Simulation summary

r2SCAN+rVV10 gives a LaCu2(0001) (P6/mmm)/strontium peroxide (001) (I4/mmm) junction a shortest interatomic distance across the interface of 2.31 Å and an interfacial dipole of 0.29 eV. r2SCAN with HSE06 band edges gives a FeRu/a-ZrO2 gate stack (remark: a learned potential made the glass; doubtful) a Schottky barrier height for holes of 3.471 eV. HSE06 predicts that the Ga–vacancy pair in diamond cubic elemental silicon in Fd-3m has a binding energy of the complex (energy cost of separating the pair) for Fermi level at the valence band maximum of 1.61 eV, a binding energy of the complex (energy cost of separating the pair) for Fermi level in the middle of the gap of 1.03 eV and a binding energy of the complex (energy cost of separating the pair) for neutral pair from neutral constituents of 1.60 eV. r2SCAN+U gives Li2CaMoF8 in I-4 an energy above the convex hull of 31 meV/atom and a mass density of 3.77 g cm⁻³. PET-OMat-S (machine-learned potential) predicts that LiAgAl2 in P4/mmm (remark: without LO-TO splitting) has a highest phonon wavenumber at q = 0 (without LO–TO splitting) of 401 cm-1. r2SCAN predicts that TiNbPd6 in P4/mmm has a nearest-neighbour spacing d(Pd–Pd) of 2.77 Å, a shortest Ti–Pd bond length of 2.77 Å and a shortest Nb–Pd bond length of 2.78 Å. DD-RSH-CAM gives substitutional Tl on the Pb site in beta-lead monoxide (remark: further charges may be stable) a transition level (+1/-1) above E_v of 1.34 eV and a transition level (+1/-1) below E_c of 2.04 eV. r2SCAN predicts that VPd6Au2 in P-62m has an average volume per atom of 15.5 Å³ per atom.